Computed values

Calculations on La2Pd5Cu2 in P4/mmm with DFT (r2SCAN) yield an average interband contribution to Im(ε) in the 800–2500 nm range of 28. Calculations on Y2Pd3Au4 in C2/m with DFT (r2SCAN) yield an average interband contribution to Im(ε) in the 800–2500 nm range of 30. Calculations on MnFeIr6 in P4/mmm with DFT (r2SCAN) yield an average interband contribution to Im(ε) in the 800–2500 nm range of 84. Calculations on Mg2VIr3 in Cmmm with DFT (r2SCAN) yield an average interband contribution to Im(ε) in the 800–2500 nm range of 41. Calculations on Pt5Cu in Cmmm with DFT (r2SCAN) yield an average interband contribution to Im(ε) in the 800–2500 nm range of 79. Calculations on Ca5LaPd6 in Cmmm with DFT (r2SCAN) yield an average interband contribution to Im(ε) in the 800–2500 nm range of 37. Calculations on La2Pt3 in Fdd2 with DFT (r2SCAN) yield an average interband contribution to Im(ε) in the 800–2500 nm range of 42. With DFT (r2SCAN), we obtain for LaRhIrSi2 in I-4m2 an average interband contribution to Im(ε) in the 800–2500 nm range of 25.